Computed values

Task: estimate the DFT-r2SCAN result for the (102) surface of Rb3Ag [P21/m].
Answer: surface energy σ 0.10 J/m^2

Task: estimate the DFT-r2SCAN result for Cs4Pa3Si4O17 [C2/m, monoclinic].
Answer: Si–O nearest-neighbor distance 1.62 angstrom, Pa–O nearest-neighbor distance 2.10 angstrom and Cs–O nearest-neighbor distance 3.02 angstrom

Q: What does DFT-HSE06 give for Ge2SeTe(010) surface [Cm, monoclinic] (4.0 Å film)?
A: The calculated bandgap is 1.42 eV.

Task: estimate the DFT-HSE06 result for Rb2AuO2 [I4/mmm].
Answer: maximum absolute site-projected moment within O spheres 0.34 Bohr magnetons and maximum absolute site-projected moment within Au spheres 0.24 Bohr magnetons

Q: What does DFT-r2SCAN give for V2Mo4Al3C3 [C2/c, monoclinic]?
A: The V 3d contribution to N(EF) in states per eV per V atom is 1.44, the Mo 4d contribution to N(EF) in states per eV per Mo atom is 1.16, the Al 3p contribution to N(EF) in states per eV per Al atom is 0.11 and the C 2p contribution to N(EF) in states per eV per C atom is 0.059.

Q: What does DFT-HSE06 give for Ni2AuIn4 [R-3m, rhombohedral]?
A: The calculated bandgap is 0.00 eV.

Task: estimate the DFT-r2SCAN result for Nb2VIr [Ama2, orthorhombic].
Answer: modulus of rigidity (G) 113 GPa, modulus of elasticity 292 GPa, Poisson's ratio 0.30, density 11.2 g/cc, bulk modulus (K) 237 GPa and universal elastic anisotropy (AU) 0.40

Task: estimate the r²SCAN with HSE06 band edges result for a N dopant on an O site (NO) in LaZnPO [P4/nmm, tetragonal] (in the growth that favours it most).
Answer: E_f(q = 0, EF = E_VBM) 1.56 eV and E_f(q = -1, EF = E_VBM) 1.58 eV

Task: estimate the r²SCAN+rVV10 result for Cs2Tb6N2Te7 [C2/m, monoclinic].
Answer: elastic modulus c11 48.6 GPa, elastic modulus c12 18.2 GPa, elastic modulus c13 31.7 GPa, elastic modulus c22 81.0 GPa, elastic modulus c23 24.9 GPa and elastic modulus c33 59.5 GPa

Q: What does DFT-r2SCAN give for CoRu3Sb9Te3 [R3, rhombohedral]?
A: The ΔEf is -0.26 eV atom⁻¹.

Task: estimate the DFT-r2SCAN result for LaMoMnSi2 [I-4m2, tetragonal].
Answer: number of 3d electrons per manganese atom in filled states 5.6, centroid of the occupied Mn 3d PDOS (EF = 0) -2.68 eV, number of 3p electrons per silicon atom in filled states 3.0 and centroid of the occupied Si 3p PDOS (EF = 0) -2.95 eV

Q: What does DFT-HSE06 give for Sr2YSnO6 [P21/c, monoclinic]?
A: The maximum absolute site-projected moment within O spheres is 0.24 Bohr magnetons.